Calculated properties

Mn2CrTaO6 (space group R3) was studied in r2SCAN+U, where its isochoric heat capacity (50 K) equals 26 J/(mol K), its isochoric heat capacity (100 K) equals 78 J/(mol K), its isochoric heat capacity (200 K) equals 154 J/(mol K), its isochoric heat capacity (298 K) equals 193 J/(mol K), its isochoric heat capacity (600 K) equals 232 J/(mol K) and its isochoric heat capacity (1000 K) equals 243 J/(mol K).

Within DFT (r2SCAN), full-Heusler Fe2TiSn is found to have an isochoric heat capacity (50 K) of 18.4 J/(mol K), an isochoric heat capacity (100 K) of 55.6 J/(mol K), an isochoric heat capacity (200 K) of 84.8 J/(mol K), an isochoric heat capacity (298 K) of 92.4 J/(mol K), an isochoric heat capacity (600 K) of 98.0 J/(mol K) and an isochoric heat capacity (1000 K) of 99.2 J/(mol K).

Within r2SCAN+rVV10, La3Au3Bi4 (space group I-43d) is found to have an isochoric heat capacity (50 K) of 152 J/(mol K), an isochoric heat capacity (100 K) of 217 J/(mol K), an isochoric heat capacity (200 K) of 241 J/(mol K), an isochoric heat capacity (298 K) of 245 J/(mol K), an isochoric heat capacity (600 K) of 248 J/(mol K) and an isochoric heat capacity (1000 K) of 249 J/(mol K).

Within r2SCAN+U, CaNiPd3O8 (space group R-3m) is found to have an isochoric heat capacity (50 K) of 27 J/(mol K), an isochoric heat capacity (100 K) of 78 J/(mol K), an isochoric heat capacity (200 K) of 178 J/(mol K), an isochoric heat capacity (298 K) of 238 J/(mol K), an isochoric heat capacity (600 K) of 299 J/(mol K) and an isochoric heat capacity (1000 K) of 315 J/(mol K).

HgZnSe2 (space group P-4m2) was studied in r2SCAN+rVV10, where its isochoric heat capacity (50 K) equals 43.2 J/(mol K), its isochoric heat capacity (100 K) equals 73.2 J/(mol K), its isochoric heat capacity (200 K) equals 91.6 J/(mol K), its isochoric heat capacity (298 K) equals 96.0 J/(mol K), its isochoric heat capacity (600 K) equals 98.8 J/(mol K) and its isochoric heat capacity (1000 K) equals 99.6 J/(mol K).

Within DFT (r2SCAN), distrontium copper trioxide (Sr2CuO3) (space group Immm) is found to have an isochoric heat capacity (50 K) of 21.6 J/(mol K), an isochoric heat capacity (100 K) of 63.0 J/(mol K), an isochoric heat capacity (200 K) of 109.8 J/(mol K), an isochoric heat capacity (298 K) of 128.4 J/(mol K), an isochoric heat capacity (600 K) of 144.0 J/(mol K) and an isochoric heat capacity (1000 K) of 147.6 J/(mol K).

Within DFT (r2SCAN), B20 cobalt monogermanide (CoGe) is found to have an isochoric heat capacity (50 K) of 9.2 J/(mol K), an isochoric heat capacity (100 K) of 27.4 J/(mol K), an isochoric heat capacity (200 K) of 42.0 J/(mol K), an isochoric heat capacity (298 K) of 46.2 J/(mol K), an isochoric heat capacity (600 K) of 49.0 J/(mol K) and an isochoric heat capacity (1000 K) of 49.6 J/(mol K).

Within DFT (r2SCAN), Mg3MoN4 (space group C2/m) is found to have an isochoric heat capacity (50 K) of 10.4 J/(mol K), an isochoric heat capacity (100 K) of 43.2 J/(mol K), an isochoric heat capacity (200 K) of 105.6 J/(mol K), an isochoric heat capacity (298 K) of 141.6 J/(mol K), an isochoric heat capacity (600 K) of 180.8 J/(mol K) and an isochoric heat capacity (1000 K) of 192.0 J/(mol K).

Within r2SCAN+rVV10, Ba6IrP2Br3 (space group C2/m) is found to have an isochoric heat capacity (50 K) of 172 J/(mol K), an isochoric heat capacity (100 K) of 248 J/(mol K), an isochoric heat capacity (200 K) of 284 J/(mol K), an isochoric heat capacity (298 K) of 292 J/(mol K), an isochoric heat capacity (600 K) of 298 J/(mol K) and an isochoric heat capacity (1000 K) of 299 J/(mol K).

Within DFT (r2SCAN), T′-praseodymium cuprate (Pr2CuO4) (space group I4/mmm) is found to have an isochoric heat capacity (50 K) of 25.2 J/(mol K), an isochoric heat capacity (100 K) of 67.9 J/(mol K), an isochoric heat capacity (200 K) of 122.5 J/(mol K), an isochoric heat capacity (298 K) of 146.3 J/(mol K), an isochoric heat capacity (600 K) of 166.6 J/(mol K) and an isochoric heat capacity (1000 K) of 171.5 J/(mol K).

Within r2SCAN+U, MgFe2SnO6 (space group R3) is found to have an isochoric heat capacity (50 K) of 16 J/(mol K), an isochoric heat capacity (100 K) of 61 J/(mol K), an isochoric heat capacity (200 K) of 144 J/(mol K), an isochoric heat capacity (298 K) of 188 J/(mol K), an isochoric heat capacity (600 K) of 231 J/(mol K) and an isochoric heat capacity (1000 K) of 243 J/(mol K).

Within DFT (r2SCAN), RuBe2 (space group P63/mmc) is found to have an isochoric heat capacity (50 K) of 5.7 J/(mol K), an isochoric heat capacity (100 K) of 18.6 J/(mol K), an isochoric heat capacity (200 K) of 40.5 J/(mol K), an isochoric heat capacity (298 K) of 54.0 J/(mol K), an isochoric heat capacity (600 K) of 68.4 J/(mol K) and an isochoric heat capacity (1000 K) of 72.3 J/(mol K).